Simulation summary

With r2SCAN, we obtain for ZrTa₅ (space group Cmmm, #65) a bare conduction-electron plasma energy Ep of 6.53 eV, a smallest eigenvalue of the unscreened plasma frequency tensor of 5.84 eV, an energy of the lowest plasmon mode of 20.61 eV, a localized surface plasmon resonance quality factor −ε1/ε2 at 633 nm of 0.91, an absorptance averaged over the solar spectrum in the opaque limit of 31 % and a fraction of daylight transmitted by a 10-nm-thick film of 46 %.

With r2SCAN+rVV10 with HSE06 band edges, we obtain for SmRh (110) [Pm3̄m] deposited on SrO (100) [Fm3̄m] (remark: this method failed a lab check: a barrier's change between two metals on one substrate; 4f levels left out) a Schottky barrier to the valence band of 3.72 eV.